Calculated properties

At the r2SCAN+rVV10 level, MnInAlTe4 [I-4] shows a CV,m at 50 K of 78.4 J/(mol K), a CV,m at 100 K of 126.0 J/(mol K), a CV,m at 200 K of 157.5 J/(mol K), a CV,m at 298 K of 166.6 J/(mol K), a CV,m at 600 K of 172.2 J/(mol K) and a CV,m at 1000 K of 173.6 J/(mol K).